Computed values

At the DFT (r2SCAN) level, PdAgAu6 [Amm2, orthorhombic] shows a bulk modulus of 150 GPa.
According to DFT (PBEsol), Mn substituting for vanadium (Mn_{V}) in TaV2C2 [R-3m, rhombohedral] (sublattice concentration 1/14) has a density of states within about 0.4 eV of the Fermi level of 0.546 states/eV per atom, a spin polarisation near the Fermi level of 3.34 %, a net spin moment of the cell of 2.32 μB and a largest spin moment on one atom of 1.818 μB.
According to DFT (r2SCAN), the ordered TiVGe0.5Si0.5(101) surface [P4mm, tetragonal] (top layer Ti, then Ti and V) has a work function of 3.70 eV.
At the DFT (r2SCAN) level, La6UO12 [R-3] shows a hole mass (harmonic mean over directions) of 3.884 m_e.
At the DFT (r2SCAN) level, Ca2La3Sn4 [P2_1/c, monoclinic] shows a mean Bader basin volume (Ca) of 17.9 Å³, a mean Bader basin volume (La) of 26.4 Å³ and a mean Bader basin volume (Sn) of 46.6 Å³.
At the DFT (r2SCAN) level, CrFeB [Fmmm, orthorhombic] shows a states at the Fermi level of 0.45 per eV per atom.
At the r²SCANh level, Zr2SnSSe5 [Cm, monoclinic] (under biaxial strain of +0.8% in the (001) plane) shows a theoretical band gap of 0.61 eV.
At the DFT (r2SCAN) level, BiSc6S3 [P2_1/m, monoclinic] shows a volume of 20.8 Å³ per atom.
According to r²SCAN+U+rVV10 shifted to the HSE06 gap, RbCdVBr6 [C2, monoclinic] has a refractive index at long wavelengths of 1.83, an electronic permittivity of 3.36, a refractive index at 589 nm of 1.89, a birefringence at long wavelengths of 0.039, a birefringence at 589 nm of 0.053 and a Abbe number of 16.
At the DFT (PBEsol) level, NiCuIr [Imma, orthorhombic] (4.5 GPa) shows a net moment of 0.18 μB per atom.
According to r²SCAN with HSE06 band edges, F substituting for O (FO) in LuTaO4 [I4_1/a, tetragonal] (growth conditions giving the lowest defect formation energy) has a formation energy with Fermi level in mid gap of -0.35 eV.
According to DFT (r2SCAN), TaFeRuGe [F-43m, cubic] has a bulk modulus of 223 GPa.
At the r²SCAN+rVV10 level, Cs2MnHfSe4 [Fddd, orthorhombic] shows a theoretical least direct gap of 2.15 eV and a theoretical band gap with spin-orbit coupling of 1.77 eV.
At the DFT (r2SCAN) level, Y2AuSn [P21/m] shows a nearest neighbours (Au–Sn) of 2.96 Å and a nearest neighbours (Y–Au) of 3.02 Å.
At the r²SCAN+rVV10 level, RbHoSiSe4 [P21/m] shows a hole mass (along b) of 0.34 m_e, a hole mass (along a) of 4.5 m_e and a hole mass (normal to the ab plane) of 5.5 m_e.
According to DFT (r2SCAN), CuZr4S8 [F-43m, cubic] has a colour CIELAB (L*) of 67, a colour CIELAB (a*) of 2, a colour CIELAB (b*) of 7 and a colour CIELAB (C*) of 8.